Computed values

Calculations on rhombohedral B2 Hf1 Pb1 Se6 (space group R-3) with r²SCAN+rVV10 yield a unit-cell volume (hexagonal axes, 30 atoms) of 743.7 Å³.

Calculations on Li8Al4Te (space group R-3m) with GGA-PBE yield a volume of the unit cell (hexagonal axes) of 664.2 Å³ and a number of atoms in the cell of 39.

Calculations on orthorhombic Al1 K1 Se1 Te1 (space group I2<sub>1</sub>2<sub>1</sub>2<sub>1</sub>) with HSE06 hybrid DFT yield a volume of the conventional unit cell (16 atoms) of 528.2 Å³.

With GFN1-xTB (tight binding), we obtain for monoclinic Al1 As3 B5 N3 (space group Cm) a unit cell volume of 249.3 Å³ and a number of atoms in the cell of 24.

With MS1, we obtain for hexagonal Au3 Ga2 Sr1 (space group P6/mmm) a unit cell volume (Z = 1) of 121.3 Å³.

Calculations on monoclinic Ca2 Cu1 O6 Te1 (space group P2<sub>1</sub>/c) with r2SCAN meta-GGA yield a volume of the conventional unit cell (20 atoms) of 235.0 Å³ and a volume per atom of 11.75 Å³.

With r2SCAN meta-GGA, we obtain for monoclinic S1 Se2 Y2 (space group C2/m) a unit cell volume (20 atoms) of 555.9 Å³.

Calculations on tetragonal Al2 As4 In1 Lu1 (space group P4/mmm) with CHGNet 0.3.0 (machine-learned potential) yield a unit cell volume of 172.5 Å³ and a number of atoms in the cell of 8.